DFT results

formula; symmetry; theory; result
Fe2OBr3; C2/m; HSE; sizes of the largest moments within atomic spheres (Fe) 3.87 μB
Ba8CoTi3Si8O32; P4; HSE; "sizes of the largest moments within atomic spheres (Co) 3.04 μB; sizes of the largest moments within atomic spheres (O) 0.84 μB"
MgVP2O7; P21/c; HSE; sizes of the largest moments within atomic spheres (V) 2.28 μB
NaYCo2F8; Cmmm; HSE; sizes of the largest moments within atomic spheres (Co) 2.65 μB
BaCuP2O7; P-1; HSE; sizes of the largest moments within atomic spheres (Cu) 0.79 μB
CuRh5Se8; F-43m; HSE; sizes of the largest moments within atomic spheres (Rh) 0.56 μB
MnSc6O12; R-3; HSE; "sizes of the largest moments within atomic spheres (Mn) 2.68 μB; sizes of the largest moments within atomic spheres (O) 0.47 μB"
Ag2V3SbS6; Amm2; HSE; sizes of the largest moments within atomic spheres (V) 1.14 μB